## rock salt YSb
DFT-PBEsol results
unit-cell volume: 228.6 Å³
number of atoms in the cell: 8